Calculated properties

1. Nb7Ru6B8 (space group P6/m): r²SCAN ΔE_hull 0.0 meV per atom, crystal binding energy relative to isolated atoms 6.97 eV atom⁻¹, DOS at the Fermi level 0.39 per eV per atom, unenhanced Sommerfeld coefficient γ 19.3 mJ/(mol K²), D_calc 9.08 g/cc
2. Au4In2Ga (space group Cmcm): r²SCAN ΔE_hull 100 meV per atom, crystal binding energy relative to isolated atoms 3.17 eV atom⁻¹, DOS at the Fermi level 0.33 per eV per atom, unenhanced Sommerfeld coefficient γ 5.46 mJ/(mol K²), D_calc 11.62 g/cc, formation energy E_f calculated with spin–orbit coupling (SOC) -0.133 eV atom⁻¹
3. amorphous 34.7TiO2-15.6Nb2O5-27.7ZrO2-22SiO2 (mol%): r2SCAN+rVV10 (remark: a learned potential made the glass) lattice vibrational entropy at 300 K 2.10 k_B per atom, zero-point energy (ZPE) 78.0 meV per atom
4. CaFeP2O7 (space group P-1): r2SCAN+U S_vib(50 K) 12 J/(mol K), S_vib(100 K) 46 J/(mol K), S_vib(200 K) 121 J/(mol K), S_vib(298 K) 186 J/(mol K), S_vib(600 K) 334 J/(mol K), S_vib(1000 K) 462 J/(mol K)
5. B2 ScIr: r²SCAN constant-volume heat capacity (Cv, 50 K) 12.8 J/(mol K), constant-volume heat capacity (Cv, 100 K) 29.6 J/(mol K), constant-volume heat capacity (Cv, 200 K) 42.6 J/(mol K), constant-volume heat capacity (Cv, 298 K) 46.4 J/(mol K), constant-volume heat capacity (Cv, 600 K) 49.0 J/(mol K), constant-volume heat capacity (Cv, 1000 K) 49.6 J/(mol K)
6. Sc4Au5Zn (space group P4/mmm): r²SCAN ΔE_hull 53 meV per atom, crystal binding energy relative to isolated atoms 4.22 eV atom⁻¹, DOS at the Fermi level 0.48 per eV per atom, unenhanced Sommerfeld coefficient γ 11.2 mJ/(mol K²), D_calc 10.96 g/cc, formation energy E_f calculated with spin–orbit coupling (SOC) -0.779 eV atom⁻¹
7. GeSi5 (space group P2/m): r²SCAN lowest optical phonon frequency at Γ (imaginary shown as negative) 97.06 cm-1, average linear CTE at 300 K 3.054 10⁻⁶/K, mean Gruneisen parameter ⟨γ⟩ (300 K) 0.520, heat capacity at constant pressure (300 K) 121.92 J/(mol K), entropy at 298.15 K 125.16 J/(mol K)
8. ZnRhSi2 (space group P4/nmm): PBEsol+DMFT electronic specific heat coefficient 2.860 mJ/(mol K²)
9. Y4As2PTe (space group P2/m): r2SCAN+rVV10 ΔE_hull 39 meV per atom, crystal binding energy relative to isolated atoms 5.50 eV atom⁻¹, DOS at the Fermi level 0.21 per eV per atom, unenhanced Sommerfeld coefficient γ 4.00 mJ/(mol K²), D_calc 5.50 g/cc, formation energy E_f calculated with spin–orbit coupling (SOC) -1.802 eV atom⁻¹
10. SbO(AsO4) (space group C2/c): r²SCAN constant-volume heat capacity (Cv, 50 K) 17.5 J/(mol K), constant-volume heat capacity (Cv, 100 K) 49.7 J/(mol K), constant-volume heat capacity (Cv, 200 K) 95.9 J/(mol K), constant-volume heat capacity (Cv, 298 K) 123.2 J/(mol K), constant-volume heat capacity (Cv, 600 K) 156.1 J/(mol K), constant-volume heat capacity (Cv, 1000 K) 167.3 J/(mol K)
11. Sr3Zn2Sn4 (space group C2/m): r²SCAN ΔE_hull 17 meV per atom, crystal binding energy relative to isolated atoms 2.97 eV atom⁻¹, DOS at the Fermi level 0.24 per eV per atom, unenhanced Sommerfeld coefficient γ 4.95 mJ/(mol K²), D_calc 5.40 g/cc, formation energy E_f calculated with spin–orbit coupling (SOC) -0.598 eV atom⁻¹
12. Mg3Ir4Sn (space group Pmmm): r²SCAN ΔE_hull 49 meV per atom, crystal binding energy relative to isolated atoms 4.98 eV atom⁻¹, DOS at the Fermi level 0.28 per eV per atom, unenhanced Sommerfeld coefficient γ 5.20 mJ/(mol K²), D_calc 13.08 g/cc, formation energy E_f calculated with spin–orbit coupling (SOC) -0.343 eV atom⁻¹
13. Cs2NbI2Br4 (space group I4/mmm): r2SCAN+rVV10 S_vib(50 K) 119.7 J/(mol K), S_vib(100 K) 236.7 J/(mol K), S_vib(200 K) 378.9 J/(mol K), S_vib(298 K) 465.3 J/(mol K), S_vib(600 K) 620.1 J/(mol K), S_vib(1000 K) 734.4 J/(mol K)
14. KPuO2(CO3) (space group P6_3/mmc): r²SCAN constant-volume heat capacity (Cv, 50 K) 38.4 J/(mol K), constant-volume heat capacity (Cv, 100 K) 80.0 J/(mol K), constant-volume heat capacity (Cv, 200 K) 119.2 J/(mol K), constant-volume heat capacity (Cv, 298 K) 140.0 J/(mol K), constant-volume heat capacity (Cv, 600 K) 172.8 J/(mol K), constant-volume heat capacity (Cv, 1000 K) 188.0 J/(mol K)
15. Ba3Mg7Ga4 (space group C2/m): r²SCAN ΔE_hull 52 meV per atom, crystal binding energy relative to isolated atoms 2.36 eV atom⁻¹, DOS at the Fermi level 0.53 per eV per atom, unenhanced Sommerfeld coefficient γ 17.6 mJ/(mol K²), D_calc 3.78 g/cc
16. NiPdPtAl (space group Pmmm): r²SCAN ΔE_hull 52 meV per atom, crystal binding energy relative to isolated atoms 5.13 eV atom⁻¹, DOS at the Fermi level 0.55 per eV per atom, unenhanced Sommerfeld coefficient γ 5.24 mJ/(mol K²), D_calc 11.95 g/cc, formation energy E_f calculated with spin–orbit coupling (SOC) -0.611 eV atom⁻¹
17. Hf2AgZn (space group P4mm): r²SCAN ΔE_hull 43 meV per atom, crystal binding energy relative to isolated atoms 4.40 eV atom⁻¹, DOS at the Fermi level 0.30 per eV per atom, unenhanced Sommerfeld coefficient γ 2.88 mJ/(mol K²), D_calc 11.68 g/cc, formation energy E_f calculated with spin–orbit coupling (SOC) -0.135 eV atom⁻¹
18. LuNbC2 (space group R-3m): r2SCAN, harmonic, at constant volume molar heat capacity at constant volume at 298 K (harmonic, r²SCAN) 76.8 J/(mol K)
19. pyrochlore La2Ir2O7: r2SCAN, harmonic, at constant volume molar heat capacity at constant volume at 298 K (harmonic, r²SCAN) 217 J/(mol K)
20. Mg3La4Co2(110) surface (space group P2/m), 9.9 Å film: PBEsol+DMFT electronic specific heat coefficient 19.521 mJ/(mol K²)
21. Ca8LaPd6 (space group R-3): r²SCAN ΔE_hull 46 meV per atom, crystal binding energy relative to isolated atoms 3.60 eV atom⁻¹, DOS at the Fermi level 0.34 per eV per atom, unenhanced Sommerfeld coefficient γ 12.2 mJ/(mol K²), D_calc 4.61 g/cc
22. Y5Rh2Sb (space group I4/mcm): r²SCAN ΔE_hull 29 meV per atom, crystal binding energy relative to isolated atoms 5.09 eV atom⁻¹, DOS at the Fermi level 0.87 per eV per atom, unenhanced Sommerfeld coefficient γ 16.40 mJ/(mol K²), D_calc 6.36 g/cc, formation energy E_f calculated with spin–orbit coupling (SOC) -0.837 eV atom⁻¹
23. FeRu3 (space group Pmm2): r²SCAN ΔE_hull 78 meV per atom, crystal binding energy relative to isolated atoms 5.81 eV atom⁻¹, DOS at the Fermi level 0.77 per eV per atom, unenhanced Sommerfeld coefficient γ 7.28 mJ/(mol K²), D_calc 11.35 g/cc
24. Cd2LaRh (space group Cmcm), +3% uniaxial strain along [010], other dimensions held: PBEsol+DMFT electronic specific heat coefficient 5.880 mJ/(mol K²)